## GdIn3O6 in Pc
r2SCAN results
unit-cell volume: 1045 Å³
number of formula units Z: 8

## BaCa2Mg3 in P4/mmm
r2SCAN results
volume of the conventional unit cell (Z = 1): 207.7 Å³

## Mn2TcF6 in P-31m
r2SCAN+U results
cell volume V: 127.3 Å³
number of atoms in the cell: 9

## Ni2RhAl3 in P4/mmm
r2SCAN results
unit cell volume: 73.58 Å³
number of formula units Z: 1